Calculated properties

r2SCAN+U+rVV10 predicts that tolbachite (CuCl2) in C2/m has a ⟨q_Bader⟩(Cu) of 1.01 e and a ⟨q_Bader⟩(Cl) of -0.50 e.

r2SCAN predicts that the niobium nickel germanide NbNiGe in I4/mmm has a Vzz(Nb) of -4.07 ×10²¹ V/m², a ηQ(Nb) of 0.00, a magnitude of the Nb quadrupole coupling constant of 31.5 MHz, a highest nuclear quadrupole resonance frequency of niobium of 5.24 MHz, a Vzz(Ni) of -2.70 ×10²¹ V/m² and a ηQ(Ni) of 0.52.

r2SCAN+rVV10 gives MnVSe4 in P2/m a (ρλ)_max (worst transport axis) of 58.2 ×10⁻¹⁶ Ω m² and a current spin polarization of 25 %.

PBEsol gives the lanthanum iron zinc oxide La2FeZnO6 in R-3 (remark: without LO-TO splitting) a highest optical phonon frequency at Γ of 682 cm-1.

HSE06 gives the random-alloy phase of Hf(Se0.963O0.037)2 in P-3m1 (remark: The cell didn't keep the structure that is given, since its atoms moved up to 0.9 Å from their sites, so its values are those of a distorted form) a band gap from the valence band maximum to the conduction band edge at M of 1.39 eV.

HSE06 predicts that the sodium rubidium bismuth telluride NaRbBi2Te4 in C2 has a computed Eg^dir of 1.620 eV.

LDA gives the lithium tin iodide Li2SnI6 in R-3 a C13 of 11.93 GPa, a C33 of 32.37 GPa, a C44 of 8.73 GPa and a νH of 0.274.

HSE06 gives Na4RuH6 in R-3c a high-frequency dielectric constant of 3.34, a refractive index of 1.83, a birefringence Δn of 0.014, a reflectivity below the band gap of 0.086 and an electronic polarizability of 13.9 Å³ per formula unit.

r2SCAN predicts that the lanthanum gold fluoride LaAu2F8 in I422 has a net magnetization of 0.064 T.

r2SCAN+rVV10 gives glassy Hf0.62Y0.2Mg0.18O1.047N0.449 (remark: a learned potential made the glass) a dielectric constant (electronic part) of 4.87 and a static dielectric constant of 20.9.

HSE06 predicts that Ni3Sb4O6F6 in I-43m has a maximum absolute site-projected moment within Ni spheres of 1.74 μB.

r2SCAN predicts that the lanthanum gold aluminum silicide La2Au3Al4Si in P-4m2 has a ⟨q_Bader⟩(La) of 1.55 e, a ⟨q_Bader⟩(Au) of -2.68 e, a ⟨q_Bader⟩(Al) of 1.60 e and a ⟨q_Bader⟩(Si) of -1.45 e.

HSE06 with spin–orbit coupling predicts that free holes in SrSnSeS in Pmm2 has a S at carrier concentration 1e+18 cm⁻³ and T = 300 K of 312 uV/K, a S at carrier concentration 1e+19 cm⁻³ and T = 300 K of 140 uV/K and a S at carrier concentration 1e+20 cm⁻³ and T = 300 K of 52 uV/K.

r2SCAN predicts that Sc4AsSeS2 in P2/m has a N(EF) of 0.46 per eV per atom.

r2SCAN predicts that intermetallic Ca2PdZn6 in P-3m1 has an absorption cross section per particle volume (C_abs/V) for a small sphere immersed in water, 400 to 700 nm of 20 μm²/μm³ and an absorption cross section per particle volume (C_abs/V) for a small sphere immersed in water, 700 to 1350 nm of 3.0 μm²/μm³.

r2SCAN+rVV10 gives a bcc W (111)/hexagonal BN (0001) junction a shortest film–substrate distance of 2.38 angstrom and a dipole potential step across the interface of 1.01 eV.

MACE-MPA-0 (machine-learned potential) predicts that the hafnium titanium nickel silicide HfTiNi4Si4 in Cmmm has a G_Hill of 78.80 GPa, a VRH Young's modulus of 203.9 GPa, a νH of 0.294, a polycrystalline longitudinal sound velocity of 6.160 km s⁻¹, a shear sound speed (polycrystalline) of 3.328 km s⁻¹ and a ΘD (elastic) of 465.8 K.

r2SCAN predicts that the gadolinium cobalt aluminum germanide Gd2CoAl4Ge2 in I4/mmm has a d ln M/d ln V of 0.02 and a K of 96.2 GPa.

r2SCAN shifted to the HSE06 gap predicts that CuMg(SeO4)2 in P21/c has a refractive index at 589 nm nearly parallel to a* of 1.74, a RI at 589 nm (along b) of 1.76 and a 589 nm refractive index for polarization 3° off the c-axis of 1.80.

PET-OMat-S (machine-learned potential) predicts that Ni2Ge in P63/mmc (-0.5% biaxial strain in the (11-20) plane) has a strain energy of 0.388 meV per atom and an average in-plane normal stress (+ tensile, − compressive) of -1.084 GPa.

r2SCAN+U predicts that the cerium rhenium bromide Ce4ReBr5 in C2/m has a mean Ce Bader volume of 23.9 Å³, a mean Re Bader volume of 35.2 Å³ and a mean Br Bader volume of 40.9 Å³.

r2SCAN+U predicts that Cs2NpO2(SO4)2 in P21/c has a μ_Np of 0.80 μB.

r2SCAN predicts that Nb2Au2Al in Cmmm has a dNN(Au–Al) of 2.53 angstrom and a shortest Nb–Nb bond length of 2.73 angstrom.

r2SCAN+rVV10 predicts that a MgAl2Se4/WTeS van der Waals heterostructure has an adhesion energy of 14.5 meV/Å², an interface spacing of 3.49 angstrom and an interlayer dipole step of -0.106 eV.

r2SCAN predicts that intermetallic Ni2In9 in P2/m has an ωp of 5.41 eV, a root mean square (RMS) electron velocity on the Fermi surface of 8.03 ×10⁵ m/s, a product of electrical resistivity ρ and carrier mean free path λ of 14.3 ×10⁻¹⁶ Ω m², a lowest Drude plasma frequency of 4.97 eV, a maximum Drude plasma frequency of 6.07 eV and a ρ0λ along the best axis of 11.2 ×10⁻¹⁶ Ω m².

PBEsol gives the cadmium tin selenide Cd4SnSe5 in I4/mmm a C33 of 128.3 GPa, a C44 of 24.96 GPa, a νH of 0.309, a polycrystalline longitudinal sound velocity of 3.913 km s⁻¹, a shear sound speed (polycrystalline) of 2.056 km s⁻¹ and a ΘD (elastic) of 240.7 K.

r2SCAN gives intermetallic La2Ni2In3 in C2/m a ⟨q_Bader⟩(La) of 1.27 e, a ⟨q_Bader⟩(Ni) of -0.79 e and a ⟨q_Bader⟩(In) of -0.32 e.

HSE06 predicts that Sr3In2As4 in Pnnm has a computed band-gap energy of 0.80 eV.

r2SCAN predicts that Ti2FeAl2 in I41/amd has a (ρλ)_max (worst transport axis) of 122 ×10⁻¹⁶ Ω m² and a current spin polarization of -48 %.

r2SCAN+U gives the potassium chromium oxide KCr5O8 in C2/m a Vzz(K) of 2.83 ×10²¹ V/m², a ηQ(K) of 0.96, a magnitude of the K quadrupole coupling constant of 4.12 MHz and a highest nuclear quadrupole resonance frequency of potassium of 2.35 MHz.

r2SCAN+U gives CaCoP2O7 in P-1 (at 300 K) a median mean free path of heat carriers of 4.7 nm, a median group velocity of heat-carrying phonons of 2.8 km s⁻¹ and a median phonon scattering time for heat-carrying modes of 1.6 ps.

r2SCAN+rVV10 predicts that a fcc Au (100)/tetragonal LaOBr (001) junction has a shortest film–substrate distance of 2.98 angstrom and a dipole potential step across the interface of 0.862 eV.